Simulation summary

Crystal, Space group, Method, Remark, Birefringence n∥ − n⊥ relative to the optic axis
NbNa3O8, "I-42m, tetragonal", DFT-r2SCAN, doubtful: two programs disagree under PBEsol, 0.050